Calculations on tetragonal V4CrCo (space group P4/mmm) with DFT (r2SCAN) yield an elastic constant C11 of 308 GPa, an elastic constant C12 of 114 GPa, an elastic constant C13 of 107 GPa, an elastic constant C33 of 251 GPa, an elastic constant C44 of 63.6 GPa and an elastic constant C66 of 50.2 GPa.
With rMS-RPBEl, we obtain for rhombohedral TiMo4 (space group R-3m) a density of states N(E) averaged over approximately EF ± 0.4 eV of 0.584 states/eV per atom.
With r²SCAN+rVV10, we obtain for I41md NbP(001) on Pnma PdSi(101) a smallest cross-interface atomic separation of 2.45 Å.
Calculations on the (101) facet of tetragonal BaAl2Te4 (space group P4/nbm) (film 5.2 angstroms in thickness) with DFT (r2SCAN) yield a surface electron affinity χ of 2.86 eV.
Calculations on monoclinic ordered Zr0.5Ti0.5Ta2Mo3 (space group C2/m) (pressurized to 2.5 GPa) with DFT-PBEsol yield a mean atomic volume of 16.2 A^3/atom.
Calculations on monoclinic Pd8Ge2Te (space group C2/m) with DFT (r2SCAN) yield an average partial charge on palladium by Bader partitioning of -0.17 e, an average partial charge on germanium by Bader partitioning of 0.53 e and an average partial charge on tellurium by Bader partitioning of 0.27 e.
With hybrid DFT (HSE06), we obtain for monoclinic Ba2Mg2Sb3 (space group C2/m) ([001] axis strained uniaxially by -0.5%) a longest center-to-vertex distance in the Mg coordination polyhedron of 2.995 Å and a strain averaged over the two transverse directions of 0.110 %.
Calculations on rhombohedral Bi6NpO12 (space group R-3) with DFT (r2SCAN) yield a mass density of 9.04 g/cm³, a formation energy with respect to competing phases of -12 meV atom⁻¹ and an E_coh per atom of 4.44 eV per atom.
With hybrid DFT (HSE06), we obtain for rhombohedral Y2CoCrO6 (space group R-3) (using the La2CoCrO6 cell parameters) a calculated band gap of 3.40 eV.
Calculations on cubic Ba6Mg23 (space group Fm-3m) with r²SCAN, Reuss's bound at 300 K yield a r2SCAN Reuss-averaged bulk modulus at 300 K of 24.1 GPa.
With DFT (r2SCAN), we obtain for RbK2ZnH5 (space group I4/mcm) a mean Rb Bader volume of 28.5 Å3, a mean K Bader volume of 22.1 Å3, a mean Zn Bader volume of 17.4 Å3 and a mean H Bader volume of 14.3 Å3.
Calculations on hexagonal La3CuSnS7 (space group P63) with GW (G0W0@r²SCAN) yield a calculated band gap of 2.97 eV.
With DFT (r2SCAN), we obtain for monoclinic Ca8Ag2Sn (space group C2/m) a reflectance (λ = 450 nm) of 53 %, a reflectance (λ = 550 nm) of 56 %, a reflectance (λ = 633 nm) of 63 % and a reflectance (λ = 650 nm) of 64 %.
Calculations on rhombohedral Ra2LaSbO6 (space group R-3) with DFT-PBEsol yield a lowest optical-branch frequency at the BZ center (negative for an imaginary mode) of 16.42 1/cm, a ⟨ε∞⟩ of 4.475, a directionally averaged long-wavelength refractive index of 2.115 and a birefringence (ne − no) of -0.006.
Calculations on cubic ZrIr7 (space group Fm-3m) with hybrid DFT (HSE06) yield a density of states N(E) averaged over approximately EF ± 0.2 eV of 0.429 states/eV per atom.
Calculations on orthorhombic MgZrSn (space group Pnma) with DFT (r2SCAN) yield a nearest-neighbour Mg–Sn distance of 2.76 Å and a nearest-neighbour Zr–Sn distance of 2.98 Å.
Calculations on the (100) facet of tetragonal RhNi (space group I41/amd) (film 5.4 angstroms in thickness) with mBEEF (remark: doubtful) yield an electron work function of 4.83 eV.
Calculations on conduction-band electrons in tetragonal MgSnP2 (space group I-42d) with r²SCAN + SOC yield a peak relaxation-time-normalized power factor at 300 K with S at least 100 μV K⁻¹ in absolute value of 20 ×10¹⁰ W/(m K² s).
With hybrid DFT (HSE06), we obtain for a sulfur-on-nitrogen antisite in orthorhombic Hf2N2S (space group Immm) a (-2/-3) thermodynamic transition level above the valence band edge of 3.15 eV and a (-2/-3) thermodynamic transition level below the conduction band edge of 0.06 eV.
With DFT (r2SCAN), we obtain for Er2Si2O7 (space group P21/c) a one-dimensional r.m.s. amplitude of vibration of erbium atoms at 0 K of 0.030 Å, a one-dimensional r.m.s. amplitude of vibration of silicon atoms at 0 K of 0.039 Å and a one-dimensional r.m.s. amplitude of vibration of oxygen atoms at 0 K of 0.057 Å.
Calculations on the (001) facet of orthorhombic V2P (divanadium phosphide) (space group Amm2) with DFT (r2SCAN) yield a surface energy of 2.21 J/m2.
Calculations on triclinic (NO)(IF5)(NO3) (space group P-1) with r²SCAN+rVV10 yield a distance to the convex hull of 27 meV atom⁻¹, an E_coh per atom of 3.19 eV per atom, a mass density of 3.30 g/cm³ and a spin-orbit-corrected formation energy per atom of -0.947 eV per atom.
Calculations on monoclinic Sn2Sb2O5 (space group P21/c) with r²SCAN+rVV10 yield a ΔEf of -1.51 eV per atom.
With DFT (r2SCAN), we obtain for Ni3Pd3Sn2 (space group Pmmm) a shear modulus of elasticity of 68.4 GPa, a Young modulus of 181 GPa, a Poisson's ratio σ of 0.33, a mass density of 10.6 g/cm³, a bulk modulus of elasticity of 174 GPa and a universal anisotropic index of 0.40.